DFT results

formula; space group; system; functional; remark; result
rhombohedral Ge₂TeSe; R3m; -; HSE06 with spin–orbit coupling; -; "undoped conductivity over relaxation time (a, 300 K) 0.011 ×10¹⁸ per Ω m s; undoped conductivity over relaxation time (a, 600 K) 0.51 ×10¹⁸ per Ω m s; undoped conductivity over relaxation time (a, 900 K) 2.3 ×10¹⁸ per Ω m s; undoped conductivity over relaxation time (c, 300 K) 0.0084 ×10¹⁸ per Ω m s; undoped conductivity over relaxation time (c, 600 K) 0.39 ×10¹⁸ per Ω m s; undoped conductivity over relaxation time (c, 900 K) 1.7 ×10¹⁸ per Ω m s"
orthorhombic Sn₃B₃O₇F; Pna2₁; -; r2SCAN meta-GGA; -; "shear modulus 16.3 GPa; Young's modulus 40.7 GPa; Poisson ratio 0.25; density 3.91 g/cm³; hydrostatic bulk modulus 26.1 GPa; universal anisotropy index 0.54"
chalcopyrite silver thioaluminate; I-42d; -; r2SCAN meta-GGA; -; "gap slope with pressure 52.6 meV/GPa; theoretical gap slope with log volume -3.70 eV; theoretical least direct gap slope with log volume -3.30 eV; hydrostatic bulk modulus 70.3 GPa"
cubic HgKF₃; Pm-3m; mobile holes (h⁺); r2SCAN with spin–orbit coupling; The undoped crystal's own electrons and holes change the coefficient by 10 μV/K or more up to 10¹⁸ per cm³ at 900 K, and the second set's often at heavier doping and lower temperature too. Those values hang on the gap, and on giving electrons and holes the same relaxation time. r2SCAN usually makes a gap too narrow. HSE06 gives these bands a gap of 2.16 eV; "Seebeck coefficient at 900 K (doping 1e+18 per cm³) 453 μV/K; Seebeck coefficient at 900 K (doping 1e+19 per cm³) 566 μV/K; Seebeck coefficient at 900 K (doping 1e+20 per cm³) 373 μV/K; Seebeck coefficient at 900 K (doping 1e+21 per cm³) 175 μV/K"
triclinic C₁₄H₁₄N₄S₄; P-1; -; rVV10; -; energy of formation -0.02 eV per atom
η′-Cu₆Sn₅(001) on top of tetragonal Cr₅B₃(101); -; -; r2SCAN+rVV10; -; "work of separation 3.22 J/m²; shortest distance across 2.09 Å; contact potential -0.05 eV"
trigonal InSiO₃; P-31m; -2% [1-100] uniaxial strain; HSE06 hybrid DFT; -; mean electron mass 0.35 electron masses
Mo2PtRh; P4/mmm; -; DFT (PBEsol); -; "density of states within about 0.2 eV of the Fermi level 0.709 states/eV per atom; mean Fermi velocity 4.686 10⁵ m/s; shear modulus (Hill average) 168.2 GPa; Young's modulus (Hill average) 425.6 GPa; elastic constant C11 432.5 GPa; elastic constant C12 272.2 GPa"
orthorhombic PdCa₂O₄; Pbam; T = 300 K; r2SCAN meta-GGA; -; "lattice thermal conductivity (a) 8.0 W/(m K); lattice thermal conductivity (b) 12 W/(m K); lattice thermal conductivity (c) 27 W/(m K)"
hexagonal TlAs₄O₆I; P6/mmm; -; r2SCAN+rVV10 shifted to the HSE06 gap; -; "refractive index at long wavelengths 2.13; electronic permittivity 4.52; refractive index at 589 nm 2.20; birefringence at long wavelengths 0.139; birefringence at 589 nm 0.160; Abbe number 20"
tetragonal TiCr₂O₄; I4₁/amd; -; r2SCAN+U shifted to the HSE06 gap; -; "refractive index at long wavelengths 2.16; electronic permittivity 4.67; refractive index at 589 nm 2.26; birefringence at long wavelengths 0.055; birefringence at 589 nm 0.041; Abbe number 15"
rhombohedral Pb₃CdS₃Se; R3m; -; HSE06 hybrid DFT; -; mean electron mass 0.63 electron masses
monoclinic MnNbOF₅·4H₂O; P2₁; -; HSE06 hybrid DFT; -; theoretical least direct gap 3.57 eV
rhombohedral LuRbO₂; R-3m; T = 300 K; r2SCAN meta-GGA; -; "frequency below which heat is carried (50%) 85 cm-1; frequency below which heat is carried (90%) 154 cm-1"
FrUBr6; R-3m; -; r2SCAN+U; -; distance to the next valence band of its spin 0.00 eV
hexagonal Zr₃Mg; P6₃/mmc; -; PET-OMAD-S (machine-learned potential); -; energy of formation 0.02 eV per atom